DFT results

wolframite-type MgWO4 [P2/c]
functional: DFT-r2SCAN
conventional cell volume (12 atoms): 131.3 Å³

Cr2OsO6 [P42/mnm]
functional: r²SCAN+U
conventional cell volume (18 atoms): 182.2 Å³

LaScO3 [P3m1]
functional: SevenNet-l3i5 (machine-learned potential)
conventional cell volume: 71.22 Å³
number of atoms in the cell: 5

Lu2Hf2O7 [C2/m]
functional: DFT-r2SCAN
conventional cell volume: 343.2 Å³
number of atoms in the cell: 22
volume per atom: 15.60 Å³